Computed values

A substitutional oxygen impurity at the sulfur site (OS) in 2H-WS2 was studied in HSE06 hybrid DFT, where its spin magnetic moment in the 0 charge state equals 0 μB.

The magnesium–magnesium complex (MgCu–MgCu) in cuprite (Cu2O) was studied in HSE06 hybrid DFT, where its spin magnetic moment in the +2 charge state equals 0 μB.

Within HSE06 hybrid DFT, the hydrogen–aluminum complex (H(i)–Al(Si)) in 4H-SiC (space group P63mc, #186) is found to have a spin magnetic moment in the 0 charge state of 0 μB and a spin magnetic moment in the -2 charge state of 0 μB.

The silicon–silicon complex (SiB–SiB) in cubic BAs (space group F-43m, #216) was studied in HSE06 hybrid DFT, where its spin magnetic moment in the +2 charge state equals 0 μB, its spin magnetic moment in the +1 charge state equals 1 μB and its spin magnetic moment in the 0 charge state equals 0 μB.

Sr on Hf's site next to Y on Hf's site in HfO2 (space group Pca21) was studied in HSE06 hybrid DFT (remark: the host may rearrange around Sr_Hf–Y_Hf(+1)), where its spin magnetic moment in the +1 charge state equals 2 μB.

The fluorine–aluminum complex (FO–AlSi) in hafnon (HfSiO4) was studied in HSE06 hybrid DFT, where its spin magnetic moment in the +1 charge state equals 1 μB and its spin magnetic moment in the 0 charge state equals 0 μB.

Within HSE06 hybrid DFT, Si on Al's site next to a vacancy of Al in rhombohedral LaAlO3 (space group R-3c) (remark: the host may rearrange around Si_Al–v_Al(+2)) is found to have a spin magnetic moment in the +2 charge state of 2 μB.

As on N's site next to C on Ga's site in wurtzite GaN (space group P63mc) was studied in HSE06 hybrid DFT (remark: As_N–C_Ga(+5) may not be converged; As_N–C_Ga can rearrange into a lower defect), where its spin magnetic moment in the +5 charge state equals 0 μB.

Within HSE06 hybrid DFT, the vacancy–molybdenum complex (VIn–MoIn) in bixbyite In2O3 (space group Ia-3, #206) (remark: the host may rearrange around Mo_In–v_In(+3)) is found to have a spin magnetic moment in the +3 charge state of 1 μB.

Within HSE06 hybrid DFT, the tin–chlorine complex (SnGa–ClO) in beta-Ga2O3 is found to have a spin magnetic moment in the +2 charge state of 0 μB.

A vacancy of Si next to interstitial F in zinc-blende SiGe (space group F-43m) (an ordered alloy) was studied in HSE06 hybrid DFT (remark: v_Si–F_i(0) can rearrange into a lower defect), where its spin magnetic moment in the 0 charge state equals 1 μB.

Within HSE06 hybrid DFT, the nitrogen–aluminum complex (NO–AlTi) in anatase TiO2 (remark: Al_Ti–N_O(+6) may not be converged) is found to have a spin magnetic moment in the +6 charge state of 0 μB.

The vacancy–niobium complex (VSn–NbSn) in rutile SnO2 was studied in HSE06 hybrid DFT (remark: the host may rearrange around Nb_Sn–v_Sn(0); Nb_Sn–v_Sn can rearrange into a lower defect), where its spin magnetic moment in the 0 charge state equals 1 μB.

The strontium–germanium complex (SrZr–GeZr) in monoclinic ZrO2 was studied in HSE06 hybrid DFT (remark: the host may rearrange around Ge_Zr–Sr_Zr(+1); a lower state of Ge_Zr–Sr_Zr(+1) may be missing), where its spin magnetic moment in the +1 charge state equals 1 μB.

A zinc vacancy (VZn) in zinc-blende ZnS (space group F-43m, #216) was studied in HSE06 hybrid DFT (remark: the host may rearrange around v_Zn(+1)), where its spin magnetic moment in the +1 charge state equals 1 μB.

Within HSE06 hybrid DFT, the silicon–lanthanum complex (SiHf–LaHf) in ordered Hf0.5Zr0.5O2 (space group Pc, #7) (an ordered alloy) (remark: the host may rearrange around La_Hf–Si_Hf(+1)) is found to have a spin magnetic moment in the +1 charge state of 2 μB.